First-principles data

Within r²SCAN, BeF₆KTl (P2₁/m) is found to have an EFG Vzz (Be) of -0.152 ×10²¹ V/m², a η of the EFG at Be of 0.89, an absolute value of eQV_zz/h at the beryllium nucleus of 0.194 MHz and a Be NQR frequency ν_NQR (highest line) of 0.109 MHz.

La2Pd3Si2 (C2/m) was studied in r²SCAN, where its EFG Vzz (La) equals 11.6 ×10²¹ V/m², its η of the EFG at La equals 0.96, its absolute value of eQV_zz/h at the lanthanum nucleus equals 57.7 MHz, its La NQR frequency ν_NQR (highest line) equals 11.1 MHz, its EFG Vzz (Si) equals -2.38 ×10²¹ V/m² and its η of the EFG at Si equals 0.43.

GeInPd₂Sr (P4/nmm) was studied in r²SCAN, where its EFG Vzz (Sr) equals 1.95 ×10²¹ V/m², its η of the EFG at Sr equals 0.00, its absolute value of eQV_zz/h at the strontium nucleus equals 14.4 MHz, its Sr NQR frequency ν_NQR (highest line) equals 2.40 MHz, its EFG Vzz (In) equals -5.82 ×10²¹ V/m² and its η of the EFG at In equals 0.00.

Bi₆O₂₀P₄Ra (P1̄) was studied in r²SCAN, where its EFG Vzz (Ra) equals -9.69 ×10²¹ V/m² and its η of the EFG at Ra equals 0.80.

Within r²SCAN, AgAl₃Ga₂ (C2/m) is found to have an EFG Vzz (Ag) of -3.39 ×10²¹ V/m² and a η of the EFG at Ag of 0.14.

Within r²SCAN, Ba₄SbSn (I4₁/amd) is found to have an EFG Vzz (Sb) of -0.36 ×10²¹ V/m², a η of the EFG at Sb of 0.00, an absolute value of eQV_zz/h at the antimony nucleus of 4.79 MHz and a Sb NQR frequency ν_NQR (highest line) of 1.44 MHz.

MgSe₄Y₂ (Pnma) was studied in r2SCAN+rVV10, where its EFG Vzz (Mg) equals -0.63 ×10²¹ V/m², its η of the EFG at Mg equals 0.55, its absolute value of eQV_zz/h at the magnesium nucleus equals 3.03 MHz and its Mg NQR frequency ν_NQR (highest line) equals 0.863 MHz.

Within r²SCAN, As₄Rh₄Ti₂Zr (Pm) is found to have an EFG Vzz (Zr) of -6.04 ×10²¹ V/m², a η of the EFG at Zr of 0.72, an absolute value of eQV_zz/h at the zirconium nucleus of 25.7 MHz and a Zr NQR frequency ν_NQR (highest line) of 7.12 MHz.

Se₂Te₂Y₃ (C2/m) was studied in r2SCAN+rVV10, where its EFG Vzz (Te) equals -3.86 ×10²¹ V/m², its η of the EFG at Te equals 0.54, its EFG Vzz (Se) equals -3.07 ×10²¹ V/m² and its η of the EFG at Se equals 0.57.

CuIn₃Sn (C2/m) was studied in r²SCAN, where its EFG Vzz (Cu) equals -2.40 ×10²¹ V/m², its η of the EFG at Cu equals 0.57, its absolute value of eQV_zz/h at the copper nucleus equals 12.7 MHz, its Cu NQR frequency ν_NQR (highest line) equals 6.71 MHz, its EFG Vzz (Sn) equals -5.25 ×10²¹ V/m² and its η of the EFG at Sn equals 0.04.

Within r²SCAN, Ca2Si9B36C (Cm) is found to have an EFG Vzz (Ca) of 2.09 ×10²¹ V/m², a η of the EFG at Ca of 0.54, an absolute value of eQV_zz/h at the calcium nucleus of 2.06 MHz, a Ca NQR frequency ν_NQR (highest line) of 0.429 MHz, an EFG Vzz (C) of -1.23 ×10²¹ V/m² and a η of the EFG at C of 0.14.

Within r²SCAN, CuMgO₂ (Cmme) is found to have an EFG Vzz (Cu) of -9.55 ×10²¹ V/m², a η of the EFG at Cu of 0.06, an absolute value of eQV_zz/h at the copper nucleus of 50.8 MHz, a Cu NQR frequency ν_NQR (highest line) of 25.4 MHz, an EFG Vzz (Mg) of -1.39 ×10²¹ V/m² and a η of the EFG at Mg of 0.08.

Within r²SCAN, AuGaMgPd (Pmmm) is found to have an EFG Vzz (Mg) of -0.70 ×10²¹ V/m², a η of the EFG at Mg of 0.09, an absolute value of eQV_zz/h at the magnesium nucleus of 3.35 MHz, a Mg NQR frequency ν_NQR (highest line) of 1.00 MHz and an EFG Vzz (Pd) of 2.26 ×10²¹ V/m².

Within r²SCAN, AgZn₄ (Immm) is found to have an EFG Vzz (Ag) of 2.02 ×10²¹ V/m² and a η of the EFG at Ag of 0.69.

Within r²SCAN, AuBa₂Sr (Cmcm) is found to have an EFG Vzz (Sr) of 3.80 ×10²¹ V/m², an absolute value of eQV_zz/h at the strontium nucleus of 28.0 MHz and a Sr NQR frequency ν_NQR (highest line) of 4.61 MHz.

Within r²SCAN, Sc6MnBi2 (P-62m) is found to have an EFG Vzz (Mn) of -0.21 ×10²¹ V/m², a η of the EFG at Mn of 0.00, an absolute value of eQV_zz/h at the manganese nucleus of 1.69 MHz, a Mn NQR frequency ν_NQR (highest line) of 0.506 MHz, an EFG Vzz (Bi) of 4.24 ×10²¹ V/m² and a η of the EFG at Bi of 0.00.

BiCa₄O₁₃P₃ (P2₁/m) was studied in r²SCAN, where its EFG Vzz (Bi) equals -89.8 ×10²¹ V/m², its η of the EFG at Bi equals 0.05, its absolute value of eQV_zz/h at the bismuth nucleus equals 917 MHz and its Bi NQR frequency ν_NQR (highest line) equals 153 MHz.

Within r²SCAN, FeMoP₂ (P6₃/mmc) is found to have an EFG Vzz (Mo) of -2.23 ×10²¹ V/m², a η of the EFG at Mo of 0.00, an absolute value of eQV_zz/h at the molybdenum nucleus of 1.18 MHz, a Mo NQR frequency ν_NQR (highest line) of 0.355 MHz, an EFG Vzz (Fe) of -2.27 ×10²¹ V/m² and a η of the EFG at Fe of 0.00.

Ir₆TiZn₅ (Cmmm) was studied in r²SCAN, where its EFG Vzz (Ti) equals -0.18 ×10²¹ V/m², its η of the EFG at Ti equals 0.99, its absolute value of eQV_zz/h at the titanium nucleus equals 1.08 MHz and its Ti NQR frequency ν_NQR (highest line) equals 0.207 MHz.

La2MgAu4Ga3 (P-4m2) was studied in r²SCAN, where its EFG Vzz (La) equals 6.10 ×10²¹ V/m², its η of the EFG at La equals 0.14, its absolute value of eQV_zz/h at the lanthanum nucleus equals 30.4 MHz, its La NQR frequency ν_NQR (highest line) equals 6.50 MHz, its EFG Vzz (Mg) equals 0.04 ×10²¹ V/m² and its η of the EFG at Mg equals 0.00.

SrAuSb (P63/mmc) was studied in r2SCAN+rVV10, where its EFG Vzz (Sr) equals 0.19 ×10²¹ V/m², its η of the EFG at Sr equals 0.00, its absolute value of eQV_zz/h at the strontium nucleus equals 1.41 MHz, its Sr NQR frequency ν_NQR (highest line) equals 0.235 MHz, its EFG Vzz (Sb) equals -23.0 ×10²¹ V/m² and its η of the EFG at Sb equals 0.00.

AuGa₅La (P4/mmm) was studied in r²SCAN, where its EFG Vzz (La) equals 0.59 ×10²¹ V/m², its η of the EFG at La equals 0.00, its absolute value of eQV_zz/h at the lanthanum nucleus equals 2.95 MHz and its La NQR frequency ν_NQR (highest line) equals 0.633 MHz.

Within r2SCAN+rVV10, Ga₂InTe₄ (P4̄2m) is found to have an EFG Vzz (In) of 2.33 ×10²¹ V/m², a η of the EFG at In of 0.00, an absolute value of eQV_zz/h at the indium nucleus of 43.5 MHz, an In NQR frequency ν_NQR (highest line) of 7.26 MHz, an EFG Vzz (Ga) of -0.78 ×10²¹ V/m² and a η of the EFG at Ga of 0.37.

Ti3Ni2Cu (Cmmm) was studied in r²SCAN, where its EFG Vzz (Ni) equals -1.96 ×10²¹ V/m², its η of the EFG at Ni equals 0.23, its absolute value of eQV_zz/h at the nickel nucleus equals 7.66 MHz, its Ni NQR frequency ν_NQR (highest line) equals 3.86 MHz, its EFG Vzz (Cu) equals -1.39 ×10²¹ V/m² and its η of the EFG at Cu equals 0.07.